Computed values

* BiIn2Te3 (Immm, orthorhombic), interstitial N (N_i): r²SCAN+rVV10 binding energy for single-N insertion -1.83 eV, excess volume of the cell with one added N atom over the pristine cell 10.6 Å³, Δμ_tot of the cell upon incorporation of a single N atom 0.00 μ_B